| formula | space group | functional | result |
|---|---|---|---|
| ZnCdNiO3 | Imm2 | PBE | unit cell volume (12 atoms) 161.5 Å³ |
| rock-salt NbC | - | rev-vdW-DF2 | volume of the unit cell 90.58 Å³; number of formula units Z 4; volume per atom 11.32 Å³ |
| Nb2MoO6 | P42/mnm | r²SCAN | conventional cell volume 210.6 Å³; number of formula units Z 2; volume per atom 11.70 Å³ |
| Al3RhMg2 | R-3m | HSE06 | unit-cell volume (hexagonal axes) 300.1 Å³; number of formula units Z 3 |
| CoF3 | Cmmm | r2SCAN+U | unit cell volume 109.8 Å³; number of formula units Z 2 |
| Al3Nb | P4/mmm | WC | volume of the unit cell (Z = 1) 65.93 Å³; volume per atom 16.48 Å³ |
| Mn5Si3-type Zr5Si3 | P6_3/mcm | optB88-vdW | unit cell volume (Z = 2) 309.3 Å³ |
| MgLaNS | P4/mmm | PBEsol | volume of the conventional unit cell (Z = 1) 74.50 Å³ |
| Ir9Fe2Cr | P-3m1 | TM | unit cell volume (12 atoms) 162.7 Å³ |
| VCu2NaSe4 | P-42m | mBEEF | unit cell volume 220.8 Å³; number of formula units Z 1; volume per atom 27.61 Å³ |
| NbTa3As4 | C2 | r²SCAN | unit cell volume 278.9 Å³; number of formula units Z 2 |
| LiNi2Si | Fm-3m | PET-OMat-S (machine-learned potential) | cell volume (Z = 4) 168.8 Å³ |
| Be4HgSSe4 | R3m | PET-OMat-S (machine-learned potential) | volume of the unit cell (hexagonal axes, 30 atoms) 567.1 Å³ |
| Ba2In2Se5 | C2/c | r2SCAN+rVV10 | unit-cell volume 2239 Å³; number of formula units Z 8 |
| Mo2WNb | Cmmm | LDA | cell volume 124.3 Å³; number of atoms in the cell 8; volume per atom 15.54 Å³ |
| GaPdCa | P2_1/c | MACE-MPA-0 (machine-learned potential) | conventional cell volume 257.4 Å³; number of atoms in the cell 12 |